Calculated properties

Fe2GaMoO6 [R3] | HSE | net moment per formula unit 7.0 μB
Gd2OS2 [P21/c] | GGA-PBEsol (remark: other calculations of this phase find no net moment) | total spin moment 14.0 μB per formula unit
PtRhBa$_{2}$ [P$\bar{3}$m1, no. 164] | r²SCAN | magnetic moment 0.00 μB/formula unit
CeMg8Zn [C2/m] | r²SCAN | total spin moment 0.93 μB per formula unit
TaMn4Al3 [P4/mmm] | WC (remark: another spin order may be lower) | net magnetic moment 5.66 μB/formula unit
Ta$_{5}$TiB$_{12}$ [R$\bar{3}$m, no. 166] | r²SCAN | magnetic moment 0.00 μB/formula unit
NbNa$_{5}$O$_{5}$ [C2/c, no. 15] | r²SCAN | magnetic moment per formula unit 0.00 μB
Pb$_{3}$FeMn$_{2}$ [Cmmm, no. 65] | r²SCAN | magnetic moment 8.82 μB per formula unit
CsNaCoO3 [P21] | r²SCAN+rVV10 | total spin moment 0.00 μB/formula unit
NdIr2 [Fd-3m] | HSE (remark: other calculations of this phase find no net moment) | total spin moment 3.14 μB/formula unit
NaBaFe2O6 [R-3m] | r²SCAN+U | magnetic moment per formula unit 4.0 μB
MnK$_{2}$GeF$_{6}$ [R$\bar{3}$, no. 148] | HSE12 (remark: other calculations of this phase find no net moment) | magnetic moment per formula unit 5.0 μB